{"compound": "gadolinium scandium oxide", "space_group": "No. 194", "method": "PBEsol", "remark": "other calculations of this phase find no net moment", "net magnetisation per formula unit [Bohr magnetons]": 7.0}
{"compound": "Co-In-Ni compound Co2In3Ni2", "space_group": "No. 160", "method": "PBEsol", "remark": "another spin order may be lower", "net magnetisation per formula unit [Bohr magnetons]": 3.20}
{"compound": "Ba2YCu3O7", "space_group": "Pmmm", "method": "MS2", "remark": "in its own antiferromagnetic order", "net magnetisation per formula unit [Bohr magnetons]": 0.00}
{"compound": "barium magnesium zinc phosphide BaMgZnP2", "space_group": "No. 156", "method": "LAK", "net magnetisation per formula unit [Bohr magnetons]": 0.00}
{"compound": "TlAgZn2As2Se4S2", "space_group": "I222", "method": "r2SCAN", "net magnetisation per formula unit [Bohr magnetons]": 0.00}
{"compound": "TiSiCSn", "space_group": "No. 160", "method": "r2SCAN+SOC", "remark": "another spin order may be lower", "net magnetisation per formula unit [Bohr magnetons]": 1.82}
{"compound": "CaCrF6", "space_group": "R-3", "method": "r2SCAN+U", "remark": "the magnetic order is undecided", "net magnetisation per formula unit [Bohr magnetons]": 2.0}
{"compound": "Ba2ZnTeO6", "space_group": "No. 225", "method": "r2SCAN0", "net magnetisation per formula unit [Bohr magnetons]": 0.00}
{"compound": "Pt-Pd-Ni compound Pt3PdNi4", "space_group": "No. 99", "method": "HLE17", "net magnetisation per formula unit [Bohr magnetons]": 4.03}
{"compound": "TiAu5Zn4", "space_group": "P4/mmm", "method": "r2SCAN", "remark": "doubtful: two programs disagree under PBEsol; another spin order may be lower", "net magnetisation per formula unit [Bohr magnetons]": 0.98}
{"compound": "Ta-Ru-Zn compound TaRu2Zn", "space_group": "No. 225", "method": "r2SCAN", "net magnetisation per formula unit [Bohr magnetons]": 0.00}
{"compound": "Pt3Se2", "space_group": "R32", "method": "r2SCAN", "net magnetisation per formula unit [Bohr magnetons]": 0.00}
{"compound": "TlAsO2", "space_group": "No. 9", "method": "r2SCAN+rVV10", "net magnetisation per formula unit [Bohr magnetons]": 0.00}
{"compound": "Ta-Ir-Pd-Pb compound TaIrPd4Pb2", "space_group": "No. 139", "method": "r2SCAN", "net magnetisation per formula unit [Bohr magnetons]": 0.00}
{"compound": "MnGeOSe", "space_group": "P21/c", "method": "r2SCAN", "net magnetisation per formula unit [Bohr magnetons]": 0.00}
{"compound": "magnesium nickel oxide Mg3NiO4", "space_group": "No. 221", "method": "HSE06", "net magnetisation per formula unit [Bohr magnetons]": 0.00}
{"compound": "CoPt8", "space_group": "I4/mmm", "method": "OFR2", "net magnetisation per formula unit [Bohr magnetons]": 3.49}
{"compound": "Sc-Mn-Pb compound ScMnPb", "space_group": "No. 189", "method": "PBEsol", "remark": "another spin order may be lower", "net magnetisation per formula unit [Bohr magnetons]": 2.45}
{"compound": "V-Ir compound VIr2", "space_group": "No. 62", "method": "r2SCAN", "net magnetisation per formula unit [Bohr magnetons]": 0.00}
{"compound": "lanthanum gold oxide La3AuO", "space_group": "No. 62", "method": "r2SCAN", "net magnetisation per formula unit [Bohr magnetons]": 0.00}
{"compound": "Ti-Zn-Al compound Ti2Zn3Al3", "space_group": "No. 47", "method": "r2SCAN+rVV10", "net magnetisation per formula unit [Bohr magnetons]": 0.00}
{"compound": "potassium metaphosphate", "space_group": "No. 160", "method": "HSE06", "net magnetisation per formula unit [Bohr magnetons]": 0.00}
{"compound": "Y-Sn-Bi compound Y2SnBi", "space_group": "No. 166", "method": "r2SCAN", "net magnetisation per formula unit [Bohr magnetons]": 0.00}
{"compound": "Dy-Cd compound DyCd2", "space_group": "No. 191", "method": "SCAN+rVV10", "remark": "other calculations of this phase find no net moment", "net magnetisation per formula unit [Bohr magnetons]": 4.72}
{"compound": "Mn2ZrO6", "space_group": "C2/m", "method": "r2SCAN+U", "net magnetisation per formula unit [Bohr magnetons]": 0.00}
{"compound": "sodium erbium chloride NaErCl4", "space_group": "No. 13", "method": "PBE", "remark": "4f moments left out", "net magnetisation per formula unit [Bohr magnetons]": 0.00}
{"compound": "Li-Cu-Ga compound LiCuGa", "space_group": "No. 194", "method": "r2SCAN", "net magnetisation per formula unit [Bohr magnetons]": 0.00}
{"compound": "tantalum cobalt boride TaCoB2", "space_group": "No. 62", "method": "r2SCAN", "net magnetisation per formula unit [Bohr magnetons]": 0.00}
{"compound": "Y2GeTe4", "space_group": "No. 13", "method": "r2SCAN+rVV10", "net magnetisation per formula unit [Bohr magnetons]": 0.00}
{"compound": "L21 Pd2TiIn", "method": "rVV10", "net magnetisation per formula unit [Bohr magnetons]": 0.00}
{"compound": "Co8SiGe3", "space_group": "P-6m2", "method": "PBEsol", "net magnetisation per formula unit [Bohr magnetons]": 0.03}
{"compound": "manganese tetrathiomolybdate", "space_group": "No. 10", "method": "rev-vdW-DF2+SOC", "remark": "another spin order may be lower", "net magnetisation per formula unit [Bohr magnetons]": 2.8}